At the r2SCAN meta-GGA level, NiAs-type chromium(II) selenide shows a bulk modulus of 85 GPa.
According to r²SCAN+rVV10, tetragonal CdGa2SnAs4 (space group I-42m) has a bulk modulus of 65 GPa.